Within PBEsol, cubic Ba$_{2}$AlSbO$_{6}$ [#225] is found to have a mean electron effective mass of 0.25 electron masses.

monoclinic Cs$_{2}$Tl$_{3}$InBr$_{6}$ [#12] was studied in r2SCAN+rVV10, where its mean electron effective mass equals 0.51 electron masses.

Within r2SCAN+rVV10, rhombohedral HgGa$_{2}$I$_{2}$ [#166] is found to have a mean electron effective mass of 0.42 electron masses.

monoclinic Li$_{2}$TaO$_{3}$ [#12] (ordered variant in C2/m) was studied in r2SCAN, where its mean electron effective mass equals 1.65 electron masses.

monoclinic In$_{2}$O$_{3}$ (indium oxide) [#12] was studied in r2SCAN, where its mean electron effective mass equals 0.20 electron masses. Experimentally, In2O3 (cubic, Ia-3) has an electron mass of 0.3 m_e.

Within MGGAC, SrVNO2 [P4mm] (remark: doubtful) is found to have a mean electron effective mass of 0.68 electron masses.

NaRaY(BO3)2 [R-3] was studied in r2SCAN, where its mean electron effective mass equals 0.48 electron masses.

monoclinic BaHg$_{2}$F$_{8}$ [#5] was studied in r2SCAN, where its mean electron effective mass equals 34.00 electron masses.

Within r2SCAN, La2Zr2O7 [Fd-3m] (+2.4% biaxial strain in the (111) plane, other dimensions held) (remark: doubtful) is found to have a mean electron effective mass of 1.09 electron masses.

Within r2SCAN+rVV10, RbCuThS3 [Cmcm] is found to have a mean electron effective mass of 1.10 electron masses.

Within r2SCAN, monoclinic Li$_{3}$DyEr$_{2}$S$_{6}$ [#12] is found to have a mean electron effective mass of 0.47 electron masses.

Within r2SCAN, Li2CePrO2Se2 [P4mm] is found to have a mean electron effective mass of 5.40 electron masses.